With HSE06, we obtain for YNiHgGe2 [I-4m2] a formation energy per atom of -0.38 eV per atom. With mBEEF, we obtain for TiNi4Al5 intermetallic [P4/mmm] (remark: doubtful: it includes the strain energy of another functional's geometry) a formation energy per atom of -0.72 eV per atom. With PBEsol, we obtain for Ge7C [P-43m] a formation energy per atom of 0.30 eV per atom. Calculations on SrNi9 [P-6] with r2SCAN yield a formation energy per atom of 0.03 eV per atom. With r²SCAN+U, we obtain for nickel protactinium oxide (Ni2PaO6) [C2/m] a formation energy per atom of -1.97 eV per atom. Calculations on Sr2RhAg3Sn4 intermetallic [P-4m2] with r2SCAN yield a formation energy per atom of -0.41 eV per atom. Calculations on calcium neptunium oxide (Ca3NpO6) [R-3] with r2SCAN yield a formation energy per atom of -3.33 eV per atom. Calculations on CaB2N2H10 [C2] with r²SCAN+rVV10 yield a formation energy per atom of -0.50 eV per atom.